Simulation summary

Task: estimate the r2SCAN+D4 result for WCeO4Cl (space group Pc, #7).
Answer: magnetization M 0.1 Bohr magnetons per atom

Task: estimate the r2SCAN meta-GGA result for CrAuS2 (space group R-3m, #166) (for T = 600 K).
Answer: median free path of the heat carriers 29 nm, median speed of heat-carrying phonons 3.0 km s⁻¹ and median lifetime of heat-carrying phonons 11 ps

Q: What does r2SCAN+U+rVV10 give for CrRb4Br6 (space group P4/mnc, #128)?
A: The V_zz(Rb) is -4.29 ×10²¹ V/m², the rubidium electric field gradient (EFG) asymmetry parameter is 0.21, the absolute value of the nuclear quadrupole coupling constant of rubidium is 13.8 MHz, the highest pure quadrupole resonance frequency of rubidium is 6.97 MHz, the V_zz(Cr) is 7.45 ×10²¹ V/m² and the chromium electric field gradient (EFG) asymmetry parameter is 0.00.

Q: What does r2SCAN meta-GGA give for VCa7N6 (space group Pbcn, #60)?
A: The V_zz(V) is 1.26 ×10²¹ V/m², the vanadium electric field gradient (EFG) asymmetry parameter is 0.95, the absolute value of the nuclear quadrupole coupling constant of vanadium is 1.58 MHz and the highest pure quadrupole resonance frequency of vanadium is 0.306 MHz.

Task: estimate the r2SCAN+rVV10 result for YLaAs2 (space group P4/mmm, #123).
Answer: R at λ = 450 nm 35 %, R at λ = 550 nm 33 %, R at λ = 633 nm 35 % and R at λ = 650 nm 35 %

Task: estimate the r2SCAN+rVV10 result for the Ru(0001)–Al2O3(0001) (corundum structure) interface.
Answer: interfacial distance 2.27 angstrom

Q: What does r2SCAN meta-GGA give for Zr4CSb2P (space group P-3m1, #164)?
A: The perceptual lightness L* is 76, the CIELAB a* is -4, the CIELAB yellow-blue coordinate b* is 5 and the C* is 6.

Task: estimate the r2SCAN meta-GGA result for HfPt5Zn2 (space group I4/mmm).
Answer: avg. Im ε_inter for λ from 800 to 2500 nm 25

Q: What does HISS give for TlFeRuTa (space group F-43m, #216)?
A: The lowest Γ-point phonon frequency excluding acoustic modes (imaginary reported as negative) is 142.1 cm-1.

Task: estimate the r2SCAN meta-GGA result for TaInMg2O6 (space group R3, #146).
Answer: effective e_33 along the optimum direction 0.66 C/m², maximum longitudinal piezoelectric strain coefficient 4.7 pC/N, highest piezoelectric d constant for shear deformation 9.8 pC/N, abs(d_h) 1.4 pC/N, maximum longitudinal g coefficient 34.4 mV m/N and highest thickness coupling coefficient k_t² 1.1 %

Task: estimate the r2SCAN meta-GGA result for lead sulfite (PbSO3) (space group P21/m, #11).
Answer: E_form -1.4 eV per atom
In the lab, PbSO3 (phase not stated) shows a formation enthalpy of -669.9 kJ/mol (298 K).

Q: What does r2SCAN meta-GGA give for ZrNdSb (space group I4/mmm, #139)?
A: The average volume per atom is 27 Å^3/atom.

Q: What does r2SCAN meta-GGA give for Y2ScAlO6 (space group P21/c)?
A: The electron mass parallel to the b-axis is 1.2 m_0, the electron eff. mass (8° off the (100) normal) is 1.2 m_0 and the effective electron mass at 8° to the c direction is 2.7 m_0.

Q: What does r2SCAN meta-GGA give for PdIrFe2 (space group P4/mmm, #123)?
A: The Fermi-level DOS projected onto Fe 3d orbitals (per eV per Fe atom) is 0.74, the Fermi-level DOS projected onto Ir 5d orbitals (per eV per Ir atom) is 0.43 and the Fermi-level DOS projected onto Pd 4d orbitals (per eV per Pd atom) is 0.27.

Q: What does r2SCAN+U give for MnMgY2O6 (space group P21/c, #14) (for T = 600 K)?
A: The lattice thermal conductivity along the a axis within a single 100 nm grain is 2.9 W/m-K, the lattice thermal conductivity along the b axis within a single 100 nm grain is 2.8 W/m-K and the lattice contribution to the thermal conductivity along c within one grain of size 100 nm is 2.9 W/m-K.

Task: estimate the r2SCAN meta-GGA result for Pb(PF6)Br (space group P1).
Answer: energy above the ground-state hull 32 meV per atom, cohesive energy 3.89 eV per atom, density 4.72 g/cm³ and heat of formation with spin-orbit effects included -2.430 eV per atom

Q: What does r2SCAN meta-GGA give for Ca2Se3O8(001) surface (space group P-1, #2) (top layer O, then SeO)?
A: The mean tensile surface stress (τ_11 + τ_22)/2 is 0.6 N/m.

Task: estimate the r2SCAN meta-GGA result for Eu2Ru2O7 (space group Fd-3m).
Answer: magnetization 1.04 T and electron spin polarisation at ε_F 64 %

Task: estimate the r2SCAN meta-GGA result for GaMgF5 (space group C2221, #20).
Answer: rigidity modulus 48.3 GPa, Young's modulus 123 GPa, transverse contraction ratio 0.27, density 4.09 g/cm³, bulk modulus (K) 88.3 GPa and elastic anisotropy (universal index) 0.37

Task: estimate the r2SCAN+U result for HfMnN2 (space group P3m1, #156).
Answer: magnetization M 0.0 Bohr magnetons per atom

Task: estimate the r2SCAN+rVV10 with HSE06 band edges result for Sc2C(0001)/RbLuO2(0001) (remark: this method failed a lab check: a barrier's change between two metals on one substrate).
Answer: electron barrier height 4.42 eV and hole barrier height 0.750 eV

Q: What does MS-B86bl give for TiPt6Ga (space group P4/mmm)?
A: The DOS within ~0.4 eV of E_F is 0.468 states/eV per atom.

Q: What does r2SCAN meta-GGA give for In4GeS4 (space group Pa-3, #205)?
A: The mean linear expansion coefficient α at 100 K is 3.4 ppm/°C, the mean linear expansion coefficient α at 200 K is 6.0 ppm/°C, the mean linear expansion coefficient α at 300 K is 6.8 ppm/°C, the mean linear expansion coefficient α at 400 K is 7.1 ppm/°C, the mean linear expansion coefficient α at 500 K is 7.2 ppm/°C and the mean linear expansion coefficient α at 700 K is 7.4 ppm/°C.

Q: What does r2SCAN shifted to the HSE06 gap give for AlNiLa3S7 (space group P63, #173)?
A: The E_onset (direct absorption, α = 1/μm) is 3.08 eV, the computed E_onset − E_g is 0.10 eV, the E_onset (direct absorption, α = 10/μm) is 3.15 eV, the direct contribution to the absorption coefficient at 589 nm is 0.00 per μm and the ideal solar cell efficiency for a 0.5 μm thick absorber with direct absorption only is 3.3 %.

Task: estimate the r2SCAN meta-GGA result for Al4CuIrBa2 (space group Amm2, #38).
Answer: rigidity modulus 31.9 GPa, Young's modulus 80.2 GPa, transverse contraction ratio 0.26, density 5.54 g/cm³, bulk modulus (K) 54.1 GPa and elastic anisotropy (universal index) 0.99

Q: What does r2SCAN+rVV10 shifted to the HSE06 gap give for C6H5ClN2O (space group P21/c, #14)?
A: The static index of refraction (electronic only) is 1.77, the electronic contribution to the dielectric constant is 3.12, the n(589 nm) is 1.81, the Δn (long-wavelength limit) is 0.285, the Δn(589 nm) is 0.314 and the Abbe value is 27.

Q: What does r2SCAN+U give for LaNiO4 (space group P-1, #2) (for T = 300 K)?
A: The upper cut-off frequency enclosing 50% of the integrated spectral thermal conductivity κ(ω) for 100 nm grains is 88 cm-1 and the upper cut-off frequency enclosing 90% of the integrated spectral thermal conductivity κ(ω) for 100 nm grains is 276 cm-1.

Task: estimate the r2SCAN with spin–orbit coupling result for electron carriers in potassium thiotellurite (K2TeS3) (space group P21/c, #14).
Answer: peak relaxation-time-normalized power factor at 300 K 16 ×10¹⁰ W/(m K² s), peak relaxation-time-normalized power factor at 600 K 22 ×10¹⁰ W/(m K² s) and peak relaxation-time-normalized power factor at 900 K 25 ×10¹⁰ W/(m K² s)

Q: What does r2SCAN and PBEsol+U give for CoCu2Sr2O2S2 (space group I4/mmm, #139)?
A: The ω_LO,max is 579 cm-1.

Q: What does r2SCAN+D4 give for antimony selenide (Sb2Se3) (space group P21/c, #14)?
A: The computed direct band gap is 1.39 eV.
As measured, Sb2Se3 (phase not stated) has a smallest direct gap of 1.17 eV (polycrystal, stoichiometric).

Q: What does r2SCAN meta-GGA give for ZrCuSiAs-type ZnLaAsO?
A: The n(As 4s) per atom summed over filled states is 1.7, the centroid of the occupied As 4s PDOS (E_VBM = 0) is -10.71 eV, the n(As 4p) per atom summed over filled states is 4.4, the centroid of the occupied As 4p PDOS (E_VBM = 0) is -2.53 eV, the n(O 2p) per atom summed over filled states is 4.7 and the centroid of the occupied O 2p PDOS (E_VBM = 0) is -3.75 eV.

Q: What does r2SCAN+rVV10 give for C18H18Bi2Br6S4 (space group P-1)?
A: The effective mass of holes in a direction inclined at 10° to [1−1−1] is 1.2 m_0 and the m_h at 21° to the (100) plane normal is 14 m_0.